trigonal Sc₉Mg₃O₂ (space group P3̄m1) / r2SCAN meta-GGA / electric field gradient (EFG) Vzz at oxygen nuclei 0.02 ×10²¹ V/m²
monoclinic Mg₂ZrO₄ (space group C2/m) / r2SCAN meta-GGA / electric field gradient (EFG) Vzz at magnesium nuclei 1.23 ×10²¹ V/m² / EFG asymmetry parameter η at the Mg site 0.98 / modulus of the magnesium nuclear quadrupole coupling e²Qq/h 5.90 MHz / highest-frequency Mg NQR line 1.57 MHz / electric field gradient (EFG) Vzz at zirconium nuclei 13.7 ×10²¹ V/m² / EFG asymmetry parameter η at the Zr site 0.58
rhombohedral Cu₂NiTi₃S₈ (space group R3̄m) / r2SCAN meta-GGA / electric field gradient (EFG) Vzz at copper nuclei 1.43 ×10²¹ V/m² / EFG asymmetry parameter η at the Cu site 0.00 / modulus of the copper nuclear quadrupole coupling e²Qq/h 7.60 MHz / highest-frequency Cu NQR line 3.80 MHz / electric field gradient (EFG) Vzz at nickel nuclei 0.67 ×10²¹ V/m² / EFG asymmetry parameter η at the Ni site 0.00
orthorhombic LiScUSe₄ (space group Imma) / r²SCAN+rVV10 / electric field gradient (EFG) Vzz at lithium nuclei -0.038 ×10²¹ V/m² / EFG asymmetry parameter η at the Li site 0.46 / modulus of the lithium nuclear quadrupole coupling e²Qq/h 0.037 MHz / highest-frequency Li NQR line 0.019 MHz / electric field gradient (EFG) Vzz at scandium nuclei 0.37 ×10²¹ V/m² / EFG asymmetry parameter η at the Sc site 0.37
tetragonal Ti₂Pt₉Zn (space group P4/mmm) / r2SCAN meta-GGA / electric field gradient (EFG) Vzz at titanium nuclei -0.03 ×10²¹ V/m² / electric field gradient (EFG) Vzz at zinc nuclei 1.01 ×10²¹ V/m² / EFG asymmetry parameter η at the Zn site 0.00 / modulus of the zinc nuclear quadrupole coupling e²Qq/h 2.99 MHz / highest-frequency Zn NQR line 0.897 MHz
monoclinic Sn₄SeS₅ (space group C2/m) / r²SCAN+rVV10 / electric field gradient (EFG) Vzz at selenium nuclei -15.3 ×10²¹ V/m² / EFG asymmetry parameter η at the Se site 0.33
tetragonal CaRhIrSn₂ (space group P4/nmm) / r2SCAN meta-GGA / electric field gradient (EFG) Vzz at calcium nuclei 1.05 ×10²¹ V/m² / EFG asymmetry parameter η at the Ca site 0.00 / modulus of the calcium nuclear quadrupole coupling e²Qq/h 1.04 MHz / highest-frequency Ca NQR line 0.222 MHz / electric field gradient (EFG) Vzz at rhodium nuclei 3.37 ×10²¹ V/m² / EFG asymmetry parameter η at the Rh site 0.00
SrFe2P2 (space group I4/mmm) / r2SCAN meta-GGA / electric field gradient (EFG) Vzz at strontium nuclei -2.56 ×10²¹ V/m² / EFG asymmetry parameter η at the Sr site 0.12 / modulus of the strontium nuclear quadrupole coupling e²Qq/h 18.9 MHz / highest-frequency Sr NQR line 3.14 MHz / electric field gradient (EFG) Vzz at iron nuclei 2.43 ×10²¹ V/m² / EFG asymmetry parameter η at the Fe site 0.47